DFT results

## FeScO₃ in R32, No. 155
DFT-PBE results
remark: not the ground state
net magnetic moment per f.u.: 5.00 μB

## melilite-type Sr₂MnGe₂O₇
DFT-r2SCAN results
magnetic moment: 0.00 μB/formula unit